DFT-PBEsol predicts that ThCo2Be2 (I4/mmm) has a net moment of 0.00 μB per atom.
r2SCAN gives GaSe with 30% GaS, doped with 10^16.55 cm⁻³ P, grown at 900 °C with anion share 1 a log10 of the holes per cm³ of 15.37, a log10 of the compensating charge per cm³ of 14.32, a log10 of the solubility per cm³ of 18.04 and a supersaturation of -0.409 eV.